First-principles data

Within DFT (r2SCAN), Sn-119 Moessbauer spectrometry of Zn2SnSiAs4 [I-4, #82] is found to have an isomer shift against CaSnO3 or SnO2 (Sn) of 1.81 mm/s, a quadrupole splitting (Sn) of 0.07 mm/s, a field gradient Vzz (Sn) of -0.87 ×10²¹ V/m² and a field gradient's asymmetry (Sn) of 0.00.
The 119Sn Mössbauer spectrum of AgBi2SnSe4 [P2/m] was studied in r2SCAN+rVV10, where its isomer shift against CaSnO3 or SnO2 (Sn) equals 3.49 mm/s, its quadrupole splitting (Sn) equals 0.31 mm/s, its field gradient Vzz (Sn) equals -3.58 ×10²¹ V/m² and its field gradient's asymmetry (Sn) equals 0.44.
Within DFT (r2SCAN), Sn-119 Moessbauer spectrometry of Sc2MgAu4Sn [R-3m, #166] is found to have an isomer shift against CaSnO3 or SnO2 (Sn) of 1.84 mm/s, a quadrupole splitting (Sn) of -0.24 mm/s, a field gradient Vzz (Sn) of 2.87 ×10²¹ V/m² and a field gradient's asymmetry (Sn) of 0.00.